Computed values

## CaZnP [C2/m], (110) surface, 3.7 Å film
PET-OMAD-S (machine-learned potential) results
surface energy: 0.94 J/m2

## tetragonal PbTiO3 [P4mm]
strained cells' levels (r2SCAN, without spin-orbit coupling) results
holes' deformation potential: 2.4 eV